First-principles data

Ti4Ir2Pd3 (space group C2/m) by r2SCAN -> elastic constant C$_{11}$ 275 GPa, elastic constant C$_{12}$ 185 GPa, elastic constant C$_{13}$ 143 GPa, elastic constant C$_{22}$ 231 GPa, elastic constant C$_{23}$ 162 GPa, elastic constant C$_{33}$ 267 GPa
Ta$_3$Nb$_2$Ir (space group Cmmm) by r2SCAN -> elastic constant C$_{44}$ 98.1 GPa, elastic constant C$_{55}$ 93.2 GPa, elastic constant C$_{66}$ 84.6 GPa
BaY2In3 (space group P4/mmm) by r2SCAN -> elastic constant C$_{11}$ 57.1 GPa, elastic constant C$_{12}$ 41.5 GPa, elastic constant C$_{13}$ 36.0 GPa, elastic constant C$_{33}$ 70.5 GPa, elastic constant C$_{44}$ 36.1 GPa, elastic constant C$_{66}$ 42.2 GPa
La$_2$AgAl$_3$Ge$_4$ (space group P$\bar{4}$m2) by r2SCAN -> elastic constant C$_{11}$ 107 GPa, elastic constant C$_{12}$ 64.9 GPa, elastic constant C$_{13}$ 52.8 GPa, elastic constant C$_{33}$ 139 GPa, elastic constant C$_{44}$ 34.0 GPa, elastic constant C$_{66}$ 6.8 GPa